Crystal  Space group  Case  Functional  Energy released on O2 uptake [eV per molecule]  Gravimetric O2 uptake in the first step [%]
Sc3HfN4  Cmmm  species: O2  DFT-r2SCAN  7.70  1.7
MgInO2  No. 58  species: O2  DFT-r2SCAN  6.13  4.7